Simulation summary

## Rh3Pt3Sn2 (Pmmm)
r²SCAN results
E_above_hull: 3 meV atom⁻¹
crystal binding energy relative to isolated atoms: 5.34 eV atom⁻¹
N(E_F): 0.66 per eV per atom
γ_bare: 12.48 mJ/(mol K²)
ρ: 15 g/cm^3
formation energy per atom including spin-orbit coupling: -0.344 eV atom⁻¹

## Cu4InLa2Sn3 (P-4m2)
r²SCAN results
E_above_hull: 0.0 meV atom⁻¹
crystal binding energy relative to isolated atoms: 4.06 eV atom⁻¹
N(E_F): 0.38 per eV per atom
γ_bare: 8.9 mJ/(mol K²)
ρ: 7.79 g/cm^3
formation energy per atom including spin-orbit coupling: -0.503 eV atom⁻¹